In2RhSc6 (space group P-62m) / r²SCAN / magnetic moment per formula unit: 2.51 μB
Co2RhNiP2 (space group P-62m) / r²SCAN (remark: another spin order may be lower) / magnetic moment per formula unit: 1.54 μB
γ-germanium(IV) nitride / r²SCANh / magnetic moment per formula unit: 0.00 μB
Al3GeNi5Zn (space group R3m) / r²SCAN / magnetic moment per formula unit: 0.00 μB